Simulation summary

Calculations on InPd5Se in P4/mmm, No. 123 with PBEsol yield a conventional cell volume of 112.9 Å³, a number of formula units Z of 1 and a volume per atom of 16.13 Å³.
Calculations on AlRuO4 in P21/c with r2SCAN yield a volume of the conventional unit cell (12 atoms) of 117.5 Å³.
With AM05, we obtain for Ba2SiO4 in Fddd, No. 70 a volume of the unit cell of 974.6 Å³, a number of formula units Z of 8 and a volume per atom of 17.40 Å³.
With PBEsol, we obtain for WCrN2 in Pmm2, No. 25 (remark: doubtful) a unit cell volume of 36.23 Å³, a number of formula units Z of 1 and a volume per atom of 9.057 Å³.
With PBEsol, we obtain for SnHgNAs in R3m, No. 160 a volume of the conventional unit cell (hexagonal axes, Z = 3) of 255.6 Å³.
Calculations on TiSrO3 in P4mm, No. 99 with PBEsol yield a cell volume V (5 atoms) of 59.20 Å³.
With r2SCAN, we obtain for Zr3Sc5N8 in R-3m, No. 166 a unit-cell volume (hexagonal axes) of 557.8 Å³ and a number of atoms in the cell of 48.
With r2SCAN, we obtain for Na2BH4Cl in P-4m2, No. 115 a volume of the conventional unit cell (8 atoms) of 98.40 Å³ and a volume per atom of 12.30 Å³.
Calculations on Cd2Mg4YLa in P4/mmm, No. 123 with SevenNet-0 (machine-learned potential) yield a unit cell volume of 192.9 Å³ and a number of formula units Z of 1.
With PBEsol, we obtain for Na2MgC4 in P42/nmc a cell volume V of 242.9 Å³ and a number of formula units Z of 2.
With LDA, we obtain for MoTi5 in P-3m1, No. 164 a unit cell volume of 92.92 Å³, a number of atoms in the cell of 6 and a volume per atom of 15.49 Å³.
Calculations on pseudocubic Si3P4 in P-43m, No. 215 with PET-OMat-S (machine-learned potential) yield a cell volume V of 131.6 Å³, a number of atoms in the cell of 7 and a volume per atom of 18.80 Å³.
With r2SCAN+U, we obtain for Cr2O5 in C2/c, No. 15 a cell volume of 350.0 Å³ and a number of formula units Z of 4.
Calculations on Ir4Zr3HfAs4 in P-43m, No. 215 with HSE06 yield a volume of the conventional unit cell of 226.3 Å³ and a number of formula units Z of 1.
Calculations on Mo10NbTa in C2/m, No. 12 with PET-MAD-S 1.6 (machine-learned potential) yield a unit cell volume of 385.1 Å³, a number of formula units Z of 2 and a volume per atom of 16.05 Å³.
With PET-OMat-S+D3(BJ) (machine-learned potential), we obtain for chalcopyrite ZnSiN2 a volume of the unit cell (16 atoms) of 164.6 Å³.